Computed values

Calculations on LiMg2TaN3F [Amm2] with DFT-r2SCAN yield a max. k_t² of 31.4 %, a maximum longitudinal piezoelectric coefficient d33 of 42.7 pC/N, a piezoelectric coefficient e33 along the direction of its maximum of 4.83 C m⁻², a maximum e31,f of 5.53 C m⁻², a maximum longitudinal piezoelectric voltage coefficient of 87.6 mV m/N and a highest thin-film figure of merit for energy harvesting (e31,f²/ε) of 62.7 GPa.